DFT results

According to PBEsol, Rb2Tl4TaNbSe8 [P-42m, #111] has a unit-cell volume of 500.4 Å³ and a number of formula units Z of 1.

At the r2SCAN level, B2Al3As5 [I-4m2] shows a conventional cell volume of 379.5 Å³, a number of formula units Z of 2 and a volume per atom of 18.98 Å³.

According to r2SCAN+rVV10, NbPt2Ni [C2/m] has a unit cell volume of 115.9 Å³ and a number of formula units Z of 2.

According to r2SCAN+rVV10, Rb2LuInF6 [R-3, #148] has a volume of the conventional unit cell (hexagonal axes, Z = 3) of 587.7 Å³.

According to r2SCAN, RbBrF6 [R-3m] has a unit cell volume (hexagonal axes, 24 atoms) of 401.9 Å³.

At the PBEsol level, LaCoSb2 [P4/nmm, #129] shows a volume of the conventional unit cell (Z = 2) of 187.5 Å³.

According to r2SCAN, SrAg4Sb2 [R-3m, #166] has a cell volume V (hexagonal axes) of 495.2 Å³ and a number of formula units Z of 3.

At the revPBE0 level, Pb4SnS3Te2 [Imm2, #44] shows a unit-cell volume of 616.5 Å³ and a number of formula units Z of 2.